Computed values

| crystal | system | theory | remark | result |
|---|---|---|---|---|
| orthorhombic barium orthosilicate | K_Ba center, 4c position, (x, y, z) = (0.34, 0.25, 0.92) | r2SCAN with HSE06 band edges | further charges may be stable | zero-phonon line for electron capture in charge state 0 5.30 eV; E_rel (e⁻ capture at q = 0) 1.24 eV; mean energy of the phonons coupled to electron capture by a center of charge 0 60 meV; Huang–Rhys factor S (lower bound, electron capture, q = 0) 20.8; classical electron capture barrier for charge state 0 3.32 eV; vertical emission energy for radiative electron capture by the 0 state 4.06 eV |
| 57HfO2·24SiO2·19MgO glass | - | r2SCAN+rVV10 | a learned potential made the glass | harmonic lattice specific heat CV at 100 K 0.139 kJ/(kg K); harmonic lattice specific heat CV at 150 K 0.212 kJ/(kg K); harmonic lattice specific heat CV at 200 K 0.271 kJ/(kg K); harmonic lattice specific heat CV at 250 K 0.316 kJ/(kg K); harmonic lattice specific heat CV at 300 K 0.351 kJ/(kg K); harmonic lattice specific heat CV at 400 K 0.398 kJ/(kg K) |